DFT results

| Crystal | Space group | Case | Functional | Harmonic heat capacity at 298 K by r2SCAN [J/(mol K)] | expt. |
|---|---|---|---|---|---|
| B4C3Ti5 | No. 164 | - | r2SCAN, harmonic, at constant volume | 188 | - |
| AlCuFe | No. 129 | - | r2SCAN, harmonic, at constant volume | 67.8 | - |
| AsN3Th3 | No. 160 | - | r2SCAN, harmonic, at constant volume | 151.2 | - |
| InPt2Te3 | No. 164 | - | r2SCAN+rVV10, harmonic, at constant volume | 145.2 | - |
| In2Pt2Sc | No. 164 | - | r2SCAN, harmonic, at constant volume | 120.0 | - |
| AsHgInSe | No. 160 | - | r2SCAN+rVV10, harmonic, at constant volume | 96.0 | - |
| Pb3TiO5 | P21/m | - | r2SCAN+rVV10, harmonic, at constant volume | 188.1 | - |
| H4Li2Mg | No. 55 | - | r2SCAN+rVV10, harmonic, at constant volume | 88.9 | - |
| Co3NiSi8 | No. 221 | - | r2SCAN, harmonic, at constant volume | 251 | - |
| Ag4Zn2Zr3 | No. 66 | - | r2SCAN+rVV10, harmonic, at constant volume | 215.1 | - |
| HfSiO4 | I41/amd | element: O | r2SCAN+rVV10, harmonic, at constant volume | 99.0 | - |
| Al10Cs2Ge9HfO40Tl8 | No. 81 | - | r2SCAN, harmonic, at constant volume | 1274 | - |
| BiCsSn | No. 62 | - | r2SCAN, harmonic, at constant volume | 73.8 | - |
| HfPd2Zr3 | No. 99 | - | r2SCAN, harmonic, at constant volume | 144.6 | - |
| GeKS3Y | No. 62 | - | r2SCAN+rVV10, harmonic, at constant volume | 139.8 | - |
| Pd3Te4 | No. 12 | - | r2SCAN, harmonic, at constant volume | 170.1 | - |
| IPbTe4Tl3Zr | No. 76 | - | r2SCAN+rVV10, harmonic, at constant volume | 246 | - |
| Li2O3Si | No. 12 | - | r2SCAN, harmonic, at constant volume | 95.4 | Li2O3Si (Cmc21): heat capacity 99.1 J/(mol K) (298 K) |
| C2HfTa2 | No. 71 | - | r2SCAN, harmonic, at constant volume | 95.5 | - |
| Pd2AsTe | P21/c | - | r2SCAN, harmonic, at constant volume | 96.8 | - |
| Al5Co4Mn | No. 166 | - | r2SCAN, harmonic, at constant volume | 216 | - |
| Li2PtAl2 | R-3m | - | r2SCAN, harmonic, at constant volume | 107.0 | - |
| GeTe2 | No. 186 | - | r2SCAN+D4, harmonic, at constant volume | 73.2 | - |
| post-perovskite MgO3Si | - | - | r2SCAN, harmonic, at constant volume | 80.0 | MgO3Si (phase not stated): heat capacity 19.55 cal/(mol K) |
| AlInNa2S4 | No. 82 | - | r2SCAN, harmonic, at constant volume | 179.2 | - |
| GaN3Ti4 | No. 194 | - | r2SCAN, harmonic, at constant volume | 151.2 | - |
| Al2BCa2Ru2 | No. 139 | - | r2SCAN+rVV10, harmonic, at constant volume | 151.2 | - |
| MoO12Y6 | No. 148 | - | r2SCAN, harmonic, at constant volume | 374 | - |
| monoclinic Cu2GeS3 | - | - | r2SCAN, harmonic, at constant volume | 135.6 | heat capacity 151 J/(mol K) (300 K) |
| BLaLiPd6 | No. 216 | element: Li | r2SCAN, harmonic, at constant volume | 207.0 | - |
| AuScS2 | R-3m | - | r2SCAN, harmonic, at constant volume | 90.0 | - |
| Ag3S4V | No. 121 | - | r2SCAN+rVV10, harmonic, at constant volume | 181.6 | - |